Formula  Space group  Method  Remark  Result
HgZnNi$_{2}$F$_{8}$  #65  r2SCAN+U  -  energy above the hull (EAH) 44 meV per atom; density 5.91 g/cc; formation enthalpy with spin-orbit coupling -2.163 eV per atom
K$_{3}$Na$_{3}$CuBr$_{8}$  #12  r2SCAN+rVV10  -  energy above the hull (EAH) 52 meV per atom; crystal binding energy relative to isolated atoms 3.02 eV per atom; density 3.21 g/cc
C$_{6}$H$_{5}$Cl$_{2}$N  #14  r2SCAN+rVV10  -  energy above the hull (EAH) 274 meV per atom; crystal binding energy relative to isolated atoms 4.79 eV per atom; density 1.70 g/cc
C$_{14}$H$_{14}$Fe$_{2}$O$_{8}$Se  #2  r2SCAN+rVV10  -  energy above the hull (EAH) 278 meV per atom; crystal binding energy relative to isolated atoms 4.91 eV per atom; density 2.01 g/cc
Bi$_{2}$V$_{3}$(PO$_{4}$)$_{6}$  #1  r2SCAN+U  -  energy above the hull (EAH) 74 meV per atom; density 4.23 g/cc; formation enthalpy with spin-orbit coupling -2.270 eV per atom
CaZrN$_{2}$  #166  r2SCAN  -  energy above the hull (EAH) 0.0 meV per atom; crystal binding energy relative to isolated atoms 6.10 eV per atom; density 4.98 g/cc
C$_{20}$H$_{14}$ClFeNO$_{2}$  #2  r2SCAN+rVV10  -  energy above the hull (EAH) 272 meV per atom; crystal binding energy relative to isolated atoms 5.28 eV per atom; density 1.69 g/cc
RbKFe2Br8  P-1  r2SCAN+U+rVV10  -  energy above the hull (EAH) 31 meV per atom; density 3.37 g/cc
C$_{8}$N$_{4}$S$_{3}$  #14  r2SCAN+rVV10  -  energy above the hull (EAH) 485 meV per atom; crystal binding energy relative to isolated atoms 5.53 eV per atom; density 1.79 g/cc
C$_{5}$H$_{5}$ClN$_{4}$  #64  r2SCAN+rVV10  -  energy above the hull (EAH) 263 meV per atom; crystal binding energy relative to isolated atoms 4.78 eV per atom; density 1.58 g/cc
Mg3Nb6O11  P-3m1  r2SCAN  -  energy above the hull (EAH) 0.0 meV per atom; crystal binding energy relative to isolated atoms 6.43 eV per atom; density 5.66 g/cc
Nd$_{3}$N$_{2}$SeBr  #62  r2SCAN+rVV10  4f levels left out  energy above the hull (EAH) 98 meV per atom; density 6.04 g/cc